Computed values

According to r2SCAN+U and HSE06, LiV2O5 (Pmn21) has a highest longitudinal-optic (LO) polar mode frequency of 1079 cm^-1.
According to r2SCAN+U and HSE06, CrWF6 (R-3) has a highest longitudinal-optic (LO) polar mode frequency of 667 cm^-1.
At the r2SCAN meta-GGA level, tetragonal KN3 (I4/mcm) shows a highest longitudinal-optic (LO) polar mode frequency of 2168 cm^-1.
At the r2SCAN meta-GGA level, Mg2(PO4)Cl (Pna21) shows a highest longitudinal-optic (LO) polar mode frequency of 1136 cm^-1.
According to r2SCAN and r2SCAN+rVV10, ScI3 (R-3) has a highest longitudinal-optic (LO) polar mode frequency of 274 cm^-1.
At the r2SCAN meta-GGA level, double perovskite Sr2CdWO6 (P21/c) shows a highest longitudinal-optic (LO) polar mode frequency of 729 cm^-1.
At the r2SCAN+U and HSE06 level, Mg2Ta2VO8 (C2/c) shows a highest longitudinal-optic (LO) polar mode frequency of 859 cm^-1.
According to r2SCAN+U and HSE06, MnCr2GeSe6 (R3) has a highest longitudinal-optic (LO) polar mode frequency of 272 cm^-1.
According to r2SCAN meta-GGA, RbSm3F10 (Fm-3m) has a highest longitudinal-optic (LO) polar mode frequency of 529 cm^-1.
At the r2SCAN and r2SCAN+rVV10 level, Cs2SiSe4 (C2/m) shows a highest longitudinal-optic (LO) polar mode frequency of 518 cm^-1.
At the r2SCAN+U and HSE06 level, SnNbMoO6 (P42nm) shows a highest longitudinal-optic (LO) polar mode frequency of 768 cm^-1.
According to r2SCAN and HSE06, Na2Mn2Se3 (C2/c) has a highest longitudinal-optic (LO) polar mode frequency of 262 cm^-1.
According to r2SCAN and r2SCAN+rVV10, ZnIn2Te2S2 (P1) has a highest longitudinal-optic (LO) polar mode frequency of 327 cm^-1.
According to r2SCAN+U and HSE06, NiAsO3 (P1) has a highest longitudinal-optic (LO) polar mode frequency of 918 cm^-1.
According to r2SCAN meta-GGA, γ-TeO2 (P212121) has a highest longitudinal-optic (LO) polar mode frequency of 818 cm^-1.
According to r2SCAN meta-GGA, K3Ta(O2)4 (I-42m) has a highest longitudinal-optic (LO) polar mode frequency of 887 cm^-1.